Rh4As4Se3S (#146) was studied in PET-OMAD-S+D3(BJ) (machine-learned potential), where its cell volume (hexagonal axes) equals 592.4 Å³ and its number of formula units Z equals 3.

TiAl3 (Cmmm) was studied in PBEsol, where its unit cell volume (8 atoms) equals 127.0 Å³.

Rb3Sb2Br9 (#164) was studied in LDA, where its volume of the unit cell equals 463.0 Å³ and its number of atoms in the cell equals 14.

Within PET-OMat-S (machine-learned potential), wurtzite CdS is found to have a unit cell volume (4 atoms) of 104.7 Å³ and a volume per atom of 26.17 Å³.

Ni2Cu3 (#166) was studied in MEAM (force field), where its unit cell volume (hexagonal axes, Z = 3) equals 171.4 Å³.

antifluorite Na2Se (#225) was studied in PBE+D3(BJ), where its unit-cell volume (Z = 4) equals 307.5 Å³.

Ta2V2GaGe (#12) was studied in r²SCAN+SOC, where its conventional cell volume equals 180.4 Å³, its number of atoms in the cell equals 12 and its volume per atom equals 15.04 Å³.

Within r2SCAN, Hf3FeSn (P21/m) is found to have a unit-cell volume of 202.0 Å³ and a number of atoms in the cell of 10.

ZrO2 (#60) was studied in r2SCAN, where its volume of the conventional unit cell equals 149.3 Å³, its number of atoms in the cell equals 12 and its volume per atom equals 12.44 Å³.

CdHgSeTe (#160) was studied in r2SCAN, where its unit-cell volume (hexagonal axes) equals 774.1 Å³ and its number of formula units Z equals 6.

Within PBEsol, In2GaP3 (I-4m2) is found to have a volume of the conventional unit cell (Z = 2) of 282.5 Å³.

In4BAs2PSb2 (#8) was studied in HSE06, where its conventional cell volume (Z = 2) equals 533.2 Å³.